When sodium vanadium oxide (NaV6O15) [P-1, no. 2] is calculated with r²SCAN, the unit cell volume is 524.0 Å³ and the number of formula units Z is 2.

When RuMn [R-3m] is calculated with r2SCAN+rVV10 (remark: not the ground state; doubtful), the unit cell volume (hexagonal axes) is 145.1 Å³ and the number of atoms in the cell is 12.

We ran rev-vdW-DF2 on hafnium bromide (HfBr) [R-3m, no. 166] and found that its unit cell volume (hexagonal axes) is 289.2 Å³ and its number of formula units Z is 6.

When hafnium titanium nitride (HfTiN2) [R-3m, no. 166] is calculated with r²SCAN, the unit cell volume (hexagonal axes) is 127.3 Å³ and the number of formula units Z is 3.

We ran MACE-MPA-0 (machine-learned potential) on HgZn5S5Te [P3m1, no. 156] and found that its unit cell volume (12 atoms) is 267.2 Å³.

When La2LuAlO6 [C2/m] is calculated with SevenNet-0 (machine-learned potential), the unit cell volume is 259.0 Å³ and the number of atoms in the cell is 20.

We ran r2SCAN+U on calcium vanadium oxide (Ca2V3O8) [P63, no. 173] and found that its unit cell volume is 323.4 Å³, its number of formula units Z is 2 and its volume per atom is 12.44 Å³.

We ran N12 on BaPbTi2O6 [Pmm2] and found that its unit cell volume (Z = 1) is 127.9 Å³.

When (SCl2)(I2) [P2/c] is calculated with rev-vdW-DF2, the unit cell volume (Z = 2) is 334.6 Å³.

When CaV3O8 [P21/m] is calculated with r²SCAN, the unit cell volume (Z = 2) is 298.5 Å³ and the volume per atom is 12.44 Å³.

We ran SOGGA on the Mg-Sc-Pd-Zn compound Mg5ScPd3Zn3 [Imm2, no. 44] and found that its unit cell volume (Z = 2) is 393.7 Å³.

We ran r²SCAN on PbCd5S6 [R3] and found that its unit cell volume (hexagonal axes) is 962.6 Å³ and its number of formula units Z is 3.